Calculated properties

Ba2Ga3InSn4 in P-4m2, #115; r²SCAN; shear modulus 13.4 GPa; Young's modulus 36.6 GPa; Poisson ratio 0.36; density 6.29 g/cm³; hydrostatic bulk modulus 44.4 GPa; universal anisotropy index 5.7
zinc-blende InAs in F-43m; r²SCAN; shear modulus 29 GPa; Young's modulus 74 GPa; vs experiment: shear modulus 30.5 GPa (isotropic average), Young's modulus 74 GPa
In4Pd5Zn in P4/mmm, #123; r²SCAN; shear modulus 36.2 GPa; Young's modulus 100 GPa; Poisson ratio 0.38; density 10.5 g/cm³; hydrostatic bulk modulus 139 GPa; universal anisotropy index 2.3
La4GeAsTe2 in P2/m; r2SCAN+rVV10; shear modulus 36 GPa; Young's modulus 91 GPa
Eu3Ga2 in C2/c; r²SCAN; shear modulus 15.9 GPa; Young's modulus 41.2 GPa; Poisson ratio 0.30; density 6.95 g/cm³; hydrostatic bulk modulus 33.3 GPa; universal anisotropy index 2.3
GeSb2Ti4 in I4/mcm, #140; r²SCAN; shear modulus 56.2 GPa; Young's modulus 140 GPa; Poisson ratio 0.24; density 6.33 g/cm³; hydrostatic bulk modulus 90.4 GPa; universal anisotropy index 0.13
CoCrMgO4 in P4122, #91; r²SCAN; shear modulus 74 GPa; Young's modulus 198 GPa
Mg8Pd2Au in C2/m; r²SCAN; shear modulus 22.9 GPa; Young's modulus 60.5 GPa; Poisson ratio 0.32; density 4.80 g/cm³; hydrostatic bulk modulus 51.9 GPa; universal anisotropy index 1.3
Rh2Sr3Zn in R-3c, #167; r²SCAN; shear modulus 20.9 GPa; Young's modulus 54.5 GPa; Poisson ratio 0.31; density 5.34 g/cm³; hydrostatic bulk modulus 45.5 GPa; universal anisotropy index 0.65
Fe4O12P3 in Cc, #9; r2SCAN+U; shear modulus 45.2 GPa; Young's modulus 121 GPa; Poisson ratio 0.34; density 3.75 g/cm³; hydrostatic bulk modulus 121 GPa; universal anisotropy index 0.39
As3Cd2NaZn2 in R-3m, #166; r²SCAN; shear modulus 25.4 GPa; Young's modulus 64.3 GPa; Poisson ratio 0.26; density 5.49 g/cm³; hydrostatic bulk modulus 42.0 GPa; universal anisotropy index 1.4
HfS4Ti in P2/m, #10; r2SCAN+rVV10; shear modulus 28.8 GPa; Young's modulus 69.7 GPa; Poisson ratio 0.21; density 4.71 g/cm³; hydrostatic bulk modulus 31.2 GPa; universal anisotropy index 4.7
BRh3 in Cmcm, #63; r²SCAN; shear modulus 84.3 GPa; Young's modulus 227 GPa; Poisson ratio 0.35; density 11.1 g/cm³; hydrostatic bulk modulus 249 GPa; universal anisotropy index 0.14
AlLi2Pd in F-43m, #216; r²SCAN; shear modulus 33 GPa; Young's modulus 87 GPa
GeLi2Mn3O6 in P31m, #157; r2SCAN+U; shear modulus 29 GPa; Young's modulus 79 GPa
Mg3Ni2PtIn3 in P-62m; r²SCAN; shear modulus 38.0 GPa; Young's modulus 99.6 GPa; Poisson ratio 0.31; density 7.80 g/cm³; hydrostatic bulk modulus 85.0 GPa; universal anisotropy index 0.75